Computed values

Q: What does r²SCAN with HSE06 band edges give for a germanium-on-copper antisite defect (GeCu) in BaCu6Ge2S8 [Pbcm, orthorhombic] (site 8e at 0.44 0.59 0.55)?
A: The free-to-bound emission linewidth at room temperature (electron capture in charge state +1) is 0.34 eV.

Q: What does r²SCAN give for AgFeZn2 [R-3m, rhombohedral]?
A: The Drude plasma frequency is 4.51 eV, the Fermi-surface rms average of vF is 5.33 ×10⁵ m/s, the resistivity–mean free path product (ρλ) is 14.5 ×10⁻¹⁶ Ω m², the lowest plasma frequency ωp is 2.86 eV, the maximum plasma energy ħω_p is 5.14 eV and the resistivity–mean free path product along the best axis is 11.3 ×10⁻¹⁶ Ω m².

Experiment gives B4C (R-3m) a band gap of 2.09 eV (boron carbide, exact stoichiometry not stated; later revised value). Experiment gives B4C (rhombohedral, R-3m) a band gap of 2.1 eV (298 K, listed as direct).
Q: What does HSE give for B4C [Cm, monoclinic]?
A: The calculated minimum direct band gap is 4.15 eV and the bandgap calculated with spin–orbit coupling (SOC) is 3.80 eV.

Q: What does r²SCAN give for O13P4Sr3 [P-1, triclinic] (at 300 K)?
A: The κL is 0.97 W m⁻¹ K⁻¹, the lattice thermal conductivity κ_pure of isotopically pure material is 0.97 W m⁻¹ K⁻¹, the polycrystalline lattice thermal conductivity (100 nm grain size) is 0.92 W m⁻¹ K⁻¹, the lattice component of thermal diffusivity is 0.48 mm²/s, the CV per unit volume is 2.04 MJ/(m³ K) and the anharmonic phonon line width in % of frequency (heat-capacity-weighted average) is 4.5.